When electron carriers in CsCl-type SrO is calculated with HSE06 + spin-orbit coupling, the peak thermoelectric power factor per relaxation time at room temperature is 8.3 ×10¹⁰ W/(m K² s), the peak thermoelectric power factor per relaxation time at 600 K is 23 ×10¹⁰ W/(m K² s) and the peak thermoelectric power factor per relaxation time at 900 K is 42 ×10¹⁰ W/(m K² s).